Calculated properties

formula	space group	system	theory	result
H2 N1 S1 Sb1	Immm	-	r2SCAN with independent particles and optB86b-vdW's gap	high-frequency dielectric constant ε∞ in the independent-particle approximation 24.50; polarization anisotropy of the absorption onset 1.59 eV
C2 Si1 Zr1	R3m	(11-20) surface, t_film = 6.6 Å	HSE06	surface electron affinity χ 2.52 eV